## cubic BaO in F-43m, #216
r2SCAN results
cell volume V (8 atoms): 208.0 Å³
volume per atom: 26.00 Å³

## H3OI in R3m
r²SCAN+D3(BJ) results
unit cell volume (hexagonal axes, Z = 3): 245.9 Å³

## Ga(IO3)3 in P63
r2SCAN results
volume of the conventional unit cell: 383.0 Å³
number of formula units Z: 2
volume per atom: 14.73 Å³

## monoclinic PbY2Te4 in C2/m, #12
r²SCAN+rVV10 results
cell volume V (14 atoms): 495.6 Å³

## NaCuSe in P63/mmc
r2SCAN results
conventional cell volume: 119.1 Å³
number of atoms in the cell: 6

## tetragonal In4GaSb5 in I-4, #82
HSE06 results
unit-cell volume: 674.4 Å³
number of formula units Z: 2
volume per atom: 33.72 Å³

## monoclinic KTlGe2H6 in Pm, #6
vdW-DF3-opt2 results
conventional cell volume: 160.3 Å³
number of atoms in the cell: 10
volume per atom: 16.03 Å³

## NaCl-type YAs
r2SCAN results
unit cell volume: 197.6 Å³
number of formula units Z: 4

## triclinic Ni2Nb4S8TeSe3 in P1, #1
r²SCAN+D3(BJ) results
conventional cell volume: 361.4 Å³
number of atoms in the cell: 18
volume per atom: 20.08 Å³

## orthorhombic Nb3W6TaMo2 in Immm, #71
PBEsol results
unit cell volume (24 atoms): 387.0 Å³
volume per atom: 16.13 Å³

## trigonal SrHfNb2O8 in P-3m1, #164
PBEsol results
conventional cell volume (12 atoms): 201.5 Å³
volume per atom: 16.79 Å³

## La2Sc2O4SeS in Amm2
PBEsol results
unit-cell volume (Z = 2): 343.0 Å³

## NbNO in I41md
PBE results
unit-cell volume (Z = 4): 160.5 Å³

## tetragonal HfZr2NbO8 in I4/mmm, #139
MACE-MPA-0 (machine-learned potential) results
cell volume: 265.7 Å³
number of atoms in the cell: 24

## rhombohedral Li2PtP in R3m, #160
r2SCAN results
volume of the conventional unit cell (hexagonal axes): 176.0 Å³
number of formula units Z: 3

## cubic MgGa3 in Pm-3m, #221
r2SCAN results
unit cell volume: 71.16 Å³
number of formula units Z: 1